DFT results

Formula & Space group & Method & Result \\
\hline
In12 Rh1 Sc4 & Im$\bar{3}$m & r2SCAN meta-GGA & Bader volume averaged over Sc sites 14.0 Å3; Bader volume averaged over Rh sites 21.1 Å3; Bader volume averaged over In sites 25.5 Å3 \\
Rb2BiAuCl6 & P1 & r2SCAN+rVV10 & Bader volume averaged over Rb sites 29.4 Å3; Bader volume averaged over Bi sites 20.6 Å3; Bader volume averaged over Au sites 29.2 Å3; Bader volume averaged over Cl sites 33.6 Å3 \\
C16H11NOS & Cc & r2SCAN+rVV10 & Bader volume averaged over C sites 10.5 Å3; Bader volume averaged over H sites 6.5 Å3; Bader volume averaged over O sites 17.1 Å3; Bader volume averaged over N sites 15.2 Å3; Bader volume averaged over S sites 25.2 Å3 \\
Rh5 Zn3 & Cmmm & r2SCAN meta-GGA & Bader volume averaged over Rh sites 15.4 Å3; Bader volume averaged over Zn sites 10.4 Å3 \\
Ag2RhF6 & P42/mnm & r2SCAN meta-GGA & Bader volume averaged over Ag sites 18.7 Å3; Bader volume averaged over Rh sites 11.3 Å3; Bader volume averaged over F sites 14.1 Å3 \\
Se6 Sm1 Tl3 Y2 & C2/m & r2SCAN+rVV10 & Bader volume averaged over Tl sites 30.6 Å3; Bader volume averaged over Sm sites 18.6 Å3; Bader volume averaged over Y sites 15.3 Å3; Bader volume averaged over Se sites 34.3 Å3 \\
Y5Ga2Al & I4/mcm & r2SCAN meta-GGA & Bader volume averaged over Y sites 20.1 Å3; Bader volume averaged over Ga sites 32.8 Å3; Bader volume averaged over Al sites 44.7 Å3 \\
C$_{21}$H$_{17}$NO & Pc & r2SCAN+rVV10 & Bader volume averaged over C sites 10.5 Å3; Bader volume averaged over H sites 6.3 Å3; Bader volume averaged over O sites 17.7 Å3; Bader volume averaged over N sites 11.7 Å3 \\
Ca2 O8 Pt3 & C2/m & r2SCAN meta-GGA & Bader volume averaged over Ca sites 12.7 Å3; Bader volume averaged over Pt sites 13.1 Å3; Bader volume averaged over O sites 13.2 Å3 \\
Ce3 S6 Sr1 & P2$_{1}$/m & r2SCAN+rVV10 & Bader volume averaged over Sr sites 19.8 Å3; Bader volume averaged over Ce sites 19.4 Å3; Bader volume averaged over S sites 30.0 Å3 \\
Ba1 Br4 Pt1 & I$\bar{4}$m2 & r2SCAN+rVV10 & Bader volume averaged over Ba sites 26.9 Å3; Bader volume averaged over Pt sites 28.2 Å3; Bader volume averaged over Br sites 36.9 Å3 \\
C$_{16}$H$_{17}$N$_{3}$O$_{2}$ & P$\bar{1}$ & r2SCAN+rVV10 & Bader volume averaged over C sites 9.6 Å3; Bader volume averaged over H sites 5.7 Å3; Bader volume averaged over O sites 17.4 Å3; Bader volume averaged over N sites 15.5 Å3 \\
C11H14Ag2I3NS2 & P-1 & r2SCAN+rVV10 & Bader volume averaged over Ag sites 21.9 Å3; Bader volume averaged over C sites 10.1 Å3; Bader volume averaged over N sites 10.8 Å3; Bader volume averaged over H sites 6.6 Å3; Bader volume averaged over S sites 23.5 Å3; Bader volume averaged over I sites 45.7 Å3 \\
Co2 La2 O7 & I$\bar{4}$ & r2SCAN+U & Bader volume averaged over La sites 17.5 Å3; Bader volume averaged over Co sites 7.8 Å3; Bader volume averaged over O sites 12.9 Å3 \\
La4 Sb1 Si2 & I$\bar{4}$2d & r2SCAN meta-GGA & Bader volume averaged over La sites 25.1 Å3; Bader volume averaged over Si sites 35.8 Å3; Bader volume averaged over Sb sites 40.9 Å3 \\
C$_{14}$H$_{16}$F$_{2}$O$_{2}$ & P$\bar{1}$ & r2SCAN+rVV10 & Bader volume averaged over C sites 9.2 Å3; Bader volume averaged over H sites 6.2 Å3; Bader volume averaged over O sites 14.1 Å3; Bader volume averaged over F sites 15.6 Å3 \\
Ni3 Pt4 Ti2 & C2/m & r2SCAN meta-GGA & Bader volume averaged over Ti sites 8.8 Å3; Bader volume averaged over Ni sites 11.4 Å3; Bader volume averaged over Pt sites 17.8 Å3 \\
Mg1 Mn1 N2 & R$\bar{3}$m & r2SCAN meta-GGA & Bader volume averaged over Mg sites 4.5 Å3; Bader volume averaged over Mn sites 7.1 Å3; Bader volume averaged over N sites 12.3 Å3 \\
As1 Mn1 S1 & Pmn2$_{1}$ & r2SCAN meta-GGA & Bader volume averaged over Mn sites 11.4 Å3; Bader volume averaged over As sites 22.5 Å3; Bader volume averaged over S sites 22.4 Å3 \\
Sr2RhAu3Ge4 & P-4m2 & r2SCAN meta-GGA & Bader volume averaged over Sr sites 18.4 Å3; Bader volume averaged over Rh sites 21.4 Å3; Bader volume averaged over Au sites 25.2 Å3; Bader volume averaged over Ge sites 18.6 Å3 \\
Pd6 Sn1 Y2 & P$\bar{3}$m1 & r2SCAN meta-GGA & Bader volume averaged over Y sites 15.3 Å3; Bader volume averaged over Pd sites 20.0 Å3; Bader volume averaged over Sn sites 18.2 Å3 \\
Ag1 Hf4 Rh1 & P4/mmm & r2SCAN meta-GGA & Bader volume averaged over Hf sites 18.0 Å3; Bader volume averaged over Rh sites 22.1 Å3; Bader volume averaged over Ag sites 23.2 Å3 \\
Sr2CuO2Br & R-3m & r2SCAN meta-GGA & Bader volume averaged over Sr sites 18.8 Å3; Bader volume averaged over Cu sites 23.9 Å3; Bader volume averaged over O sites 17.6 Å3; Bader volume averaged over Br sites 37.0 Å3 \\
Cu2 Y3 Zn7 & R$\bar{3}$m & r2SCAN meta-GGA & Bader volume averaged over Y sites 16.5 Å3; Bader volume averaged over Cu sites 15.7 Å3; Bader volume averaged over Zn sites 18.1 Å3 \\
Au1 Pa1 Rb1 Se3 & Cmcm & r2SCAN+rVV10 & Bader volume averaged over Rb sites 27.2 Å3; Bader volume averaged over Au sites 24.0 Å3; Bader volume averaged over Pa sites 20.9 Å3; Bader volume averaged over Se sites 32.8 Å3 \\
Zr3Ni8Cu & R3m & r2SCAN meta-GGA & Bader volume averaged over Zr sites 13.3 Å3; Bader volume averaged over Ni sites 12.9 Å3; Bader volume averaged over Cu sites 13.6 Å3 \\
Cu1 Pd2 Pt6 & P$\bar{6}$m2 & r2SCAN meta-GGA & Bader volume averaged over Pd sites 14.2 Å3; Bader volume averaged over Pt sites 16.0 Å3; Bader volume averaged over Cu sites 10.8 Å3 \\
Ca3 Pd2 Sb2 & Pbcm & r2SCAN meta-GGA & Bader volume averaged over Ca sites 14.8 Å3; Bader volume averaged over Pd sites 26.1 Å3; Bader volume averaged over Sb sites 36.9 Å3 \\
Co1 La6 Pd1 Rh2 & R3 & r2SCAN meta-GGA & Bader volume averaged over La sites 28.8 Å3; Bader volume averaged over Co sites 25.4 Å3; Bader volume averaged over Rh sites 31.1 Å3; Bader volume averaged over Pd sites 31.4 Å3 \\
In2BiAs & I-42d & r2SCAN+rVV10 & Bader volume averaged over In sites 26.7 Å3; Bader volume averaged over Bi sites 43.2 Å3; Bader volume averaged over As sites 33.8 Å3 \\
C12H13CdCl2N5 & P-1 & r2SCAN+rVV10 & Bader volume averaged over Cd sites 17.7 Å3; Bader volume averaged over C sites 9.9 Å3; Bader volume averaged over N sites 12.0 Å3; Bader volume averaged over H sites 6.0 Å3; Bader volume averaged over Cl sites 32.1 Å3 \\
Ag1 O4 Te1 & P$\bar{1}$ & r2SCAN meta-GGA & Bader volume averaged over Ag sites 17.6 Å3; Bader volume averaged over Te sites 8.7 Å3; Bader volume averaged over O sites 13.2 Å3 \\